Computed values

monoclinic Sc<sub>4</sub>CS<sub>3</sub> (space group C2/c, No. 15) by r²SCAN -> magnetic moment 0.00 μB/atom